According to DFT (PBEsol), CrNi2In (space group Pm-3m) has a volume of 13 Å^3/atom.
At the r²SCAN+rVV10 level, PaCuCsS4 (space group #11) shows a σ_abs/V for a small spherical nanoparticle in water at λ = 400–700 nm of 18 μm²/μm³ and a σ_abs/V for a small spherical nanoparticle in water at λ = 700–1350 nm of 5.1 μm²/μm³.